Calculated properties

NiPdH in P4/mmm, no. 123, double counting: fixed, kelvin: 600 / PBEsol+DMFT at 600 K with a fixed double counting, paramagnetic / paramagnet's gap by DMFT: 0.0 eV / mass enhancement by DMFT: 3.6 / electronic heat capacity coefficient γ by DMFT, per formula unit: 22.2 mJ/(mol K²) / paramagnet's largest lasting local moment along one axis by DMFT: 0.6 μB / largest instantaneous local moment along one axis by DMFT: 1.03 μB
β-GaS in P63/mmc, sheet, 4 layers / PET-OMat-S+D3(BJ) (machine-learned potential) / cleavage energy: 0.3 J/m²